Calculated properties

Al(Zn) in strontium zinc oxide in Pnma, No. 62 (at the allowed chemical potentials that minimize its formation energy) was studied in r²SCAN with HSE06 band edges (remark: further charges may be stable), where its formation energy at the VBM for charge state +1 equals -2.29 eV and its formation energy at the VBM for charge state 0 equals 1.53 eV.
Within r2SCAN meta-GGA, SrAg4Ga2 in Cmmm is found to have an optical reflectivity R at 450 nm of 62 %, an optical reflectivity R at 550 nm of 63 %, an optical reflectivity R at 633 nm of 66 % and an optical reflectivity R at 650 nm of 67 %.
cesium indium pyrophosphate in P21/c, No. 14 was studied in r2SCAN meta-GGA, where its mean Bader basin volume V_Bader of Cs equals 34.9 Å3, its mean Bader basin volume V_Bader of In equals 11.3 Å3, its mean Bader basin volume V_Bader of P equals 2.8 Å3 and its mean Bader basin volume V_Bader of O equals 16.3 Å3.
GaVO2(OH)2 in C2/m, No. 12 (temperature: 300) was studied in r²SCAN+rVV10 (remark: without scattering by spins), where its lattice thermal conductivity along the most conductive direction at room temperature (BTE, r2SCAN) equals 39.05 W/m-K, its isotope-pure κ_ph at room temperature, averaged over directions (BTE, r2SCAN) equals 30.43 W/m-K, its lattice contribution to the thermal conductivity along a at room temperature (Boltzmann transport, r2SCAN functional) equals 16.30 W/m-K, its κ_ph(300 K) parallel to b from the Peierls–Boltzmann equation at the r²SCAN level equals 39.05 W/m-K and its phonon thermal conductivity along the c axis at room temperature from r2SCAN Boltzmann transport calculations equals 36.58 W/m-K.
Sc2Au2Bi in P4/mbm, No. 127 was studied in r2SCAN meta-GGA, where its C11 equals 109 GPa, its C12 equals 96.9 GPa, its C13 equals 81.8 GPa, its C33 equals 111 GPa, its C44 equals 34.9 GPa and its C66 equals 29.9 GPa.
The (110) facet of Mg5Pd10Si16 in F-43m, No. 216 (outermost layer Si (out of 4 Si), subsurface Mg3Pd4Si4) was studied in r2SCAN meta-GGA, where its WF equals 4.68 eV.
Na4HgAs2 in R-3m was studied in r²SCAN+rVV10, where its energy above the convex hull equals 0.0 meV/atom, its cohesion energy equals 2.12 eV per atom, its mass density equals 3.80 g cm⁻³ and its formation energy with SOC equals -0.506 eV per atom.
Within r2SCAN meta-GGA, Ba2PtAg3 in Fmmm, No. 69 is found to have an ε′(633 nm) of 1.4 and an imaginary permittivity ε″ at 633 nm of 12.
Ti2Sb in P4/nmm, No. 129 was studied in r2SCAN meta-GGA, where its maximum spin moment within an atomic sphere equals 0.88 μ_B.
Sr3Ca5As4 in C2, No. 5 (+1.12% shear, axes [010] and [001]) was studied in rev-vdW-DF2, where its total energy per atom referenced to zero strain equals 0.071 meV/atom and its τ equals 0.160 GPa.
Y2CuO4 in I4/mmm, No. 139 was studied in r²SCAN+U, where its mean Bader basin volume V_Bader of Y equals 12.2 Å3, its mean Bader basin volume V_Bader of Cu equals 11.2 Å3 and its mean Bader basin volume V_Bader of O equals 12.6 Å3.
Within r2SCAN meta-GGA, AgAuTe in P21/c, No. 14 is found to have a ΔE_f of -0.10 eV per atom.
Within r2SCAN meta-GGA, Y2Pt3GeSi4 in P-4m2, No. 115 is found to have a main component V_zz of the EFG tensor at Y of -2.57 ×10²¹ V/m², an electric field gradient asymmetry η at the yttrium nucleus of 0.78, a main component V_zz of the EFG tensor at Ge of -14.7 ×10²¹ V/m², an electric field gradient asymmetry η at the germanium nucleus of 0.00, a Ge NQCC (absolute value) of 69.7 MHz and a maximum germanium nuclear quadrupole resonance (NQR) frequency of 11.6 MHz.
Rb2Cu2US4 in C2/m, No. 12 was studied in r2SCAN meta-GGA, where its Cu NQCC (absolute value) equals 6.64 MHz and its maximum copper nuclear quadrupole resonance (NQR) frequency equals 3.43 MHz.
Within HSE06 hybrid DFT, L12 Au3Ni in Pm-3m (remark: doubtful) is found to have a DOS near E_F (about ±0.2 eV) of 0.364 states/eV per atom and a Fermi-surface average of v_F of 8.563 10⁵ m/s.
Ag2In2Te3Se in C2 was studied in r²SCAN+SOC (remark: The undoped crystal's own electrons and holes change the coefficient by 10 μV/K or more up to 10¹⁸ per cm³ at 600 K and up to 10¹⁹ at 900 K, and the second set's often at heavier doping and lower temperature too. Those values, of which some even have their sign reversed, hang on the gap, and on giving electrons and holes the same relaxation time. r2SCAN usually makes a gap too narrow. HSE06 gives these bands a gap of 0.79 eV), where its σ/τ (undoped, 300 K) equals 0.00048 ×10¹⁸ per Ω m s, its σ/τ (undoped, 600 K) equals 0.061 ×10¹⁸ per Ω m s and its σ/τ (undoped, 900 K) equals 0.38 ×10¹⁸ per Ω m s.
trirutile magnesium antimonate was studied in r2SCAN meta-GGA, where its Mg phonon band center equals 342 cm-1, its Sb phonon band center equals 244 cm-1 and its O phonon band center equals 486 cm-1.
Within r²SCAN+rVV10, RbGd2CuSe4 in Cmcm, No. 63 is found to have an rms displacement u_rms of Cu along [100] at T = 298 K of 0.124 angstrom, a root mean square displacement (RMSD) of Cu along the crystallographic b axis at 298 K of 0.121 angstrom, an rms thermal displacement of Cu atoms parallel to c at 298 K of 0.112 angstrom, an rms displacement u_rms of Se along [100] at T = 298 K of 0.090 angstrom, a root mean square displacement (RMSD) of Se along the crystallographic b axis at 298 K of 0.099 angstrom and an rms thermal displacement of Se atoms parallel to c at 298 K of 0.104 angstrom.
Cs3NaMoWO8 in P3m1, No. 156 was studied in RS-DDH, where its computed E_g equals 7.91 eV.
Within HSE06+SOC, mobile electrons in MgBe2N2 in P-3m1, No. 164 is found to have a Seebeck coefficient at room temperature and a carrier concentration of 1e+18 cm⁻³ of -575 μV K⁻¹, a Seebeck coefficient at room temperature and a carrier concentration of 1e+19 cm⁻³ of -378 μV K⁻¹, a Seebeck coefficient at room temperature and a carrier concentration of 1e+20 cm⁻³ of -184 μV K⁻¹ and a Seebeck coefficient at room temperature and a carrier concentration of 1e+21 cm⁻³ of -44 μV K⁻¹.
K3Pm2YSe6 in C2/m, No. 12 was studied in r²SCAN+rVV10, where its VB1–VB2 splitting equals 0.00 eV.
Al4B3P3As4 in R3m, No. 160 was studied in vdW-DF-C09 (remark: doubtful: it includes the strain energy of another functional's geometry), where its ΔE_f equals -0.11 eV per atom.
Within r2SCAN meta-GGA, Mn2Pt3S6 in R-3m, No. 166 is found to have a net magnetic moment μ of 0.73 Bohr magnetons per atom.
Pd4InAl3 in R3, No. 146 was studied in r2SCAN meta-GGA, where its abs. cross section per particle volume (small sphere in water, 400–700 nm) equals 17 μm²/μm³ and its abs. cross section per particle volume (small sphere in water, 700–1350 nm) equals 5.3 μm²/μm³.
Within r²SCANh, pyrope garnet Mg3Al2Si3O12 is found to have a K_0 of 179 GPa. As measured, it has a bulk modulus of 175 GPa (garnet, 298 K, adiabatic).
Co2FeF6 in C2/m, No. 12 was studied in r²SCAN+U, where its c-axis electron effective mass equals 21 m_e.
TiCuGa in Cmcm, No. 63 was studied in r2SCAN meta-GGA, where its mean Bader basin volume V_Bader of Ti equals 11.2 Å3, its mean Bader basin volume V_Bader of Cu equals 14.1 Å3 and its mean Bader basin volume V_Bader of Ga equals 16.9 Å3.
Within r2SCAN meta-GGA, CaBi3O(PO4)3 in P21/m, No. 11 is found to have a per-atom electron population of the occupied O(2p) states of 5.1 and an oxygen 2p band centre (filled states only, valence band top at zero) of -3.64 eV.
Within r²SCAN+U (on a learned potential's structures, which DFT didn't relax again where its forces were small, with any size correction from that potential's own relaxations), Mn3WO6 in R-3, No. 148 (remark: here with no correction for the supercell's size) is found to have an O vacancy migration barrier along the lowest-energy path of 1.25 eV.
Within r²SCAN with HSE06 band edges, F(i) in BaTaF7 in Pa-3, No. 205 (at the allowed chemical potentials that minimize its formation energy) is found to have a formation energy at the VBM for charge state +1 of 0.49 eV, a formation energy at the VBM for charge state 0 of 2.36 eV and a formation energy at the VBM for charge state -1 of 4.89 eV.
Within r²SCAN+U, Li4Fe3Sn2V3O16 in P1, No. 1 is found to have a shortest Li–O bond length of 1.81 angstrom, a shortest V–O bond length of 1.85 angstrom, a shortest Fe–O bond length of 2.00 angstrom and a shortest Sn–O bond length of 2.03 angstrom.
Within r²SCAN+rVV10 with HSE06 band edges, Li(Cd) in MgCd4S5 in R3m, No. 160 (3a site (0, 0, 0.8), most favorable growth conditions for the defect) is found to have a formation energy at the VBM for charge state +1 of 1.04 eV, a formation energy at the VBM for charge state 0 of 1.11 eV and a formation energy at the VBM for charge state -1 of 1.53 eV.